DFT results

HSE06 predicts that a zinc–hydrogen defect pair (Zn_Ga–H_i) in GaP has a complex binding energy (energy released on pairing) for Fermi level at the valence band maximum of 0.92 eV, a complex binding energy (energy released on pairing) for Fermi level in the middle of the gap of 0.92 eV, a complex binding energy (energy released on pairing) for Fermi level at the conduction band minimum of -0.41 eV and a complex binding energy (energy released on pairing) for neutral defects of 2.55 eV.